crystal, space group, theory, remark, result
PrH3O3, P63/m, PBE, other calculations of this phase find no net moment, total spin moment 2.00 μB per formula unit
BaAg3Ga2, P6/mmm, r2SCAN, -, total spin moment 0.00 μB per formula unit
Si2OF6, C2/m, r²SCAN+D4, -, magnetic moment per formula unit 0.00 μB
triclinic Cl₂F₄N₂O₄, P1, PBE+D3, -, net moment per formula unit 0.00 μB
RbZnSn3, Cmcm, r²SCAN+rVV10, -, total spin moment 0.00 μB/formula unit
manganese(II) aluminate spinel, -, PBEsol, not the ground state, magnetic moment 5.00 μB/formula unit
tetragonal BiFeO₆Ta, P4₂nm, r²SCAN+U, -, net moment 0.00 μB/formula unit
hexagonal CoFe₃Nb₂, P6₃/mmc, r2SCAN, the magnetic order is undecided, magnetic moment 8.84 μB/formula unit
La5MgPdCu, Amm2, r2SCAN, -, magnetic moment 0.68 μB/formula unit
W2Mo2C3O2, R-3m, r2SCAN, -, total spin moment per formula unit 0.00 μB
Ti12InSn3, Pmmm, r2SCAN, -, net moment 14.03 μB per formula unit
orthorhombic IrO₄Pd, Cmmm, M06-SX, another spin order may be lower, magnetic moment 1.08 μB per formula unit
triclinic C₂CuN₂S₂, P1̄, LDA+U, not the ground state, magnetic moment 0.99 μB/formula unit
Ba4Sr3In, P4/mmm, r2SCAN, -, net magnetic moment 0.00 μB per formula unit
monoclinic Co₃F₅O, Cm, r²SCAN+U, -, magnetic moment 1.00 μB/formula unit
SrCrMn2F8, Cmmm, MS0, not the ground state, net moment 12.0 μB per formula unit
tetragonal AuCo₂In, P4/mmm, LDA, another spin order may be lower, net moment 1.75 μB per formula unit
rhombohedral Ag₃As₂K₃, R3̄m, HSE06, -, net moment 0.00 μB per formula unit
rhombohedral CoGaNi₃Ti₂Zn, R3m, r2SCAN, -, magnetic moment per formula unit 0.00 μB
tetragonal Ba₃O₅Sn, P4/mmm, r2SCAN, -, magnetic moment 0.00 μB per formula unit
cubic PtTi₆Zn, Pm3̄, r2SCAN, -, total magnetic moment 0.00 μB per formula unit
triclinic O₅Sr₂W, P1, HSE06, -, net magnetic moment 0.00 μB per formula unit
trigonal Ba₃CaO₈Rh₂, P3̄m1, HSE06, another spin order may be lower, total magnetic moment per formula unit 2.00 μB
hexagonal Al₃As₄Ga, P6₃mc, r²SCAN+rVV10, -, magnetic moment 0.00 μB/formula unit